aluminum monoselenide (AlSe) in P-6m2 by r2SCAN+rVV10 and r2SCAN => frequency of the strongest IR mode 298 cm-1, integrated intensity of the strongest infrared absorption band 341 km/mol, ΣI_IR 466 km/mol, max. polar LO freq. 350 cm-1
(11-20) ScZrCu₄Ga₂ surface in P-6m2, 10.4 Å thick by PET-MAD-S 1.6 (machine-learned potential) => surface energy 1.77 J/m^2
Ca₈In₂Sn in C2/m by r2SCAN => bulk modulus B 28 GPa
Co₃Ga₂Sn₂ in C2/m by HSE06 => calculated band-gap energy 0.00 eV
Ta5Sb4 in I4/m by r2SCAN => formation energy per atom -0.21 eV per atom
perovskite barium tin oxide by r2SCAN, averaged at 300 K, over all directions => avg. mh* 1.94 m_0
Sc2MoO6 in P42/mnm by r2SCAN => electron Fröhlich coupling constant 3.94, electron polaron binding energy Ep 331 meV, electron polaron effective mass 9.1 m_0, Fröhlich polaron coupling constant for holes 3.12, h⁺ polaron binding energy 261 meV, polaron-renormalised hole mass 4.2 m_0
Cs2TiF6 in Fm-3m, electrons by HSE06+SOC (remark: The electrons are so heavy that they may hop rather than move in bands, which the calculation assumes) => maximum S²σ/τ at 300 K 3.0 ×10¹⁰ W/(m K² s), maximum S²σ/τ at 600 K 1.8 ×10¹⁰ W/(m K² s), maximum S²σ/τ at 900 K 1.2 ×10¹⁰ W/(m K² s)
beryllium diphosphide (BeP₂) in C2/c, Si atom occupying a P lattice site by the study of a defect (r2SCAN, against HSE06's band edges) => defect formation enthalpy at mid-gap EF under the growth conditions most favourable to the defect 1.76 eV
Pt₂VGa in P4/mmm by r2SCAN => antiferromagnetic transition temperature 780 K, mean-field ordering temperature 1190 K, paramagnetic Curie temperature θp -1150 K, bandwidth of spin-wave excitations 345 meV, maximum spin-wave velocity 110 km s⁻¹
Na2In2SiS6 in Cc by r2SCAN => B/G ratio 2.28, longitudinal sound velocity vL 3.63 km s⁻¹, sound velocity vT (shear mode) 1.91 km s⁻¹, average sound velocity 2.13 km s⁻¹, Debye temp. 217 K, minimum phonon thermal conductivity 0.48 W/m·K
Y₇FeCl₁₂ in R-3 by r2SCAN+rVV10 => C15 -1.6 GPa
Mg₃Zr₂ in R-3m by r2SCAN (remark: metallic, and in good metals electrons carry most of the heat) => B/G ratio 3.05, longitudinal sound velocity vL 4.66 km s⁻¹, sound velocity vT (shear mode) 2.22 km s⁻¹, average sound velocity 2.50 km s⁻¹, Debye temp. 261 K, minimum phonon thermal conductivity 0.62 W/m·K
AgSn₂ in Fm-3m by HSE06 (remark: without LO-TO splitting) => highest optical phonon frequency at Γ 116 cm-1
Hg3MoO4 in P2/c by r2SCAN+rVV10 => mass per unit volume 9.16 g/cm3, energy above the lowest-energy combination of other phases 26 meV/atom, cohesion energy 3.65 eV per atom
Lu2CCl2 in R-3m by r2SCAN+rVV10 => per-axis rms displacement of Lu atoms from equilibrium at 0 K 0.030 Å, per-axis rms displacement of C atoms from equilibrium at 0 K 0.057 Å, per-axis rms displacement of Cl atoms from equilibrium at 0 K 0.051 Å
BiMg2O2(PO4) in Pnma by r2SCAN shifted to the HSE06 gap => direct absorption onset at α = 1 μm⁻¹ 5.09 eV, calculated optical absorption onset relative to Eg 0.01 eV, direct absorption onset at α = 10 μm⁻¹ 6.24 eV, optical absorption coefficient for vertical transitions at a wavelength of 589 nm 0.00 per μm, ideal solar cell efficiency η (thickness L = 0.5 μm, direct absorption) 0.0 %
Sc₄Ir₃Al₁₆ in P4/mmm by r2SCAN => NN Ir–Al separation 2.40 Å, nearest-neighbour spacing d(Al–Al) 2.61 Å, NN Sc–Al separation 2.95 Å
K₃CeSc₂S₆ in C2/m by r2SCAN => splitting between the top valence band and the next same-spin band 1.95 eV, depth of the opposite-spin valence-band top below the VBM 1.92 eV
Ca₂NiSn₂ in Pmmn by r2SCAN => bulk resistivity times mean free path along the axis where the product is largest 98.1 ×10⁻¹⁶ Ω m²
ZrNbSi in Ima2, on the lattice of ZrWSi by HSE03+SOC => D(E) averaged from about 0.2 eV below to about 0.2 eV above EF 0.521 states/eV per atom
In₂Se₅ in C2/c by a calculation of effective masses (r2SCAN on HSE06+D3's structure, without spin-orbit coupling) => energy separation between the highest and second-highest valence bands at the VBM k-point 0.01 eV
monoclinic chromium trichloride by r2SCAN => formation energy per atom -1.53 eV per atom; vs experimental value: formation enthalpy = -136.2 kcal/mol (violet form)
KAg3Ta12O32 in P222 by HSE06 => bandgap calculated with spin–orbit coupling (SOC) 3.81 eV, mass per unit volume 9.50 g/cm3, energy above the lowest-energy combination of other phases 29 meV/atom